Hf₃BN (R3m, No. 160)
functional: LDA
unit cell volume (hexagonal axes, Z = 3): 215.9 Å³

CdZnSSe (Pmm2, No. 25)
functional: CHGNet 0.3.0 (machine-learned potential)
unit cell volume: 98.92 Å³
number of formula units Z: 1